Simulation summary

r2SCAN run on YScAgAu (P4mm) finished: reflectivity at 450 nm = 29 %, reflectivity at 550 nm = 42 %, reflectivity at 633 nm = 53 %, reflectivity at 650 nm = 54 %
r2SCAN run on AgAu₆Zn₆ (P6/mmm) finished: reflectivity at 450 nm = 67 %, reflectivity at 550 nm = 74 %, reflectivity at 633 nm = 77 %, reflectivity at 650 nm = 77 %
r2SCAN run on LaInGaSn (Pmmm) finished: reflectivity at 450 nm = 65 %, reflectivity at 550 nm = 72 %, reflectivity at 633 nm = 74 %, reflectivity at 650 nm = 73 %
r2SCAN run on Ti₆MoPd (I4/mmm) finished: reflectivity at 450 nm = 55 %, reflectivity at 550 nm = 57 %, reflectivity at 633 nm = 57 %, reflectivity at 650 nm = 57 %
r2SCAN run on Mg₃Ni₂Ga (Fd3̄m) finished: reflectivity at 450 nm = 55 %, reflectivity at 550 nm = 69 %, reflectivity at 633 nm = 69 %, reflectivity at 650 nm = 69 %
r2SCAN run on Ba₂Pd₃AuSn₄ (P4̄m2) finished: reflectivity at 450 nm = 39 %, reflectivity at 550 nm = 62 %, reflectivity at 633 nm = 66 %, reflectivity at 650 nm = 66 %
r2SCAN run on Ir₃InB (Pm3̄m) finished: reflectivity at 450 nm = 50 %, reflectivity at 550 nm = 58 %, reflectivity at 633 nm = 49 %, reflectivity at 650 nm = 50 %
r2SCAN run on YRhIrGe₂ (P4/nmm) finished: reflectivity at 450 nm = 44 %, reflectivity at 550 nm = 47 %, reflectivity at 633 nm = 50 %, reflectivity at 650 nm = 52 %
r2SCAN run on ScPd₈Al₂ (Immm) finished: reflectivity at 450 nm = 56 %, reflectivity at 550 nm = 53 %, reflectivity at 633 nm = 56 %, reflectivity at 650 nm = 57 %
r2SCAN run on ErRh3Si2 (Imma) finished: reflectivity at 450 nm = 44 %, reflectivity at 550 nm = 54 %, reflectivity at 633 nm = 52 %, reflectivity at 650 nm = 52 %
r2SCAN+rVV10 run on In5Ga2Bi5 (C2/m) finished: reflectivity at 450 nm = 70 %, reflectivity at 550 nm = 74 %, reflectivity at 633 nm = 77 %, reflectivity at 650 nm = 77 %
r2SCAN run on Sr₂Ir (C2/m) finished: reflectivity at 450 nm = 42 %, reflectivity at 550 nm = 40 %, reflectivity at 633 nm = 41 %, reflectivity at 650 nm = 42 %
r2SCAN run on SrIn₄ (I4/mmm) finished: reflectivity at 450 nm = 69 %, reflectivity at 550 nm = 60 %, reflectivity at 633 nm = 59 %, reflectivity at 650 nm = 59 %
r2SCAN run on DyAgSb₂ (P4/nmm) finished: reflectivity at 450 nm = 46 %, reflectivity at 550 nm = 45 %, reflectivity at 633 nm = 46 %, reflectivity at 650 nm = 46 %
r2SCAN run on PdGa3Sn (P21/m) finished: reflectivity at 450 nm = 76 %, reflectivity at 550 nm = 77 %, reflectivity at 633 nm = 76 %, reflectivity at 650 nm = 75 %
r2SCAN run on CaPd3Bi2 (C2/m) finished: reflectivity at 450 nm = 47 %, reflectivity at 550 nm = 47 %, reflectivity at 633 nm = 52 %, reflectivity at 650 nm = 53 %
r2SCAN+rVV10 run on CaRh4Bi12 (Im-3) finished: reflectivity at 450 nm = 60 %, reflectivity at 550 nm = 62 %, reflectivity at 633 nm = 61 %, reflectivity at 650 nm = 61 %
r2SCAN run on Pd₇GaP₂ (I4/mmm) finished: reflectivity at 450 nm = 51 %, reflectivity at 550 nm = 59 %, reflectivity at 633 nm = 64 %, reflectivity at 650 nm = 64 %
r2SCAN run on Sc3RuZn2 (P4/mmm) finished: reflectivity at 450 nm = 45 %, reflectivity at 550 nm = 48 %, reflectivity at 633 nm = 49 %, reflectivity at 650 nm = 49 %
r2SCAN run on YPd₄Ge₁₂ (Im3̄) finished: reflectivity at 450 nm = 64 %, reflectivity at 550 nm = 59 %, reflectivity at 633 nm = 56 %, reflectivity at 650 nm = 57 %
r2SCAN run on HfTaCu₂Ge₄ (P4mm) finished: reflectivity at 450 nm = 52 %, reflectivity at 550 nm = 56 %, reflectivity at 633 nm = 59 %, reflectivity at 650 nm = 59 %
r2SCAN run on Sc₅Zn₄Ga (P4/mmm) finished: reflectivity at 450 nm = 48 %, reflectivity at 550 nm = 51 %, reflectivity at 633 nm = 54 %, reflectivity at 650 nm = 54 %
r2SCAN run on SrLa₃Ir₈ (R3m) finished: reflectivity at 450 nm = 55 %, reflectivity at 550 nm = 68 %, reflectivity at 633 nm = 69 %, reflectivity at 650 nm = 69 %
r2SCAN run on PtAu₅ (Cmmm) finished: reflectivity at 450 nm = 53 %, reflectivity at 550 nm = 62 %, reflectivity at 633 nm = 65 %, reflectivity at 650 nm = 65 %